Calculated properties

PBEsol gives Zr4Ge2CN in P-3m1 a lowest zone-center optical phonon frequency (negative if imaginary) of 80.73 cm^-1, a 300 K lattice-scattering resistivity in the basal plane of 19.85 μΩ-cm, a phonon contribution to the c-axis resistivity at 300 K of 39.20 μΩ-cm, a λe-ph of 0.505 and an average distance an electron travels between collisions at 300 K of 6.015 nm. PBEsol predicts that Ti₃TaGa₂C₂ in P3m1, trigonal has a lowest zone-center optical phonon frequency (negative if imaginary) of 81.25 cm^-1, a 300 K lattice-scattering resistivity in the basal plane of 23.51 μΩ-cm, a phonon contribution to the c-axis resistivity at 300 K of 49.26 μΩ-cm, a λe-ph of 0.366 and an average distance an electron travels between collisions at 300 K of 8.822 nm.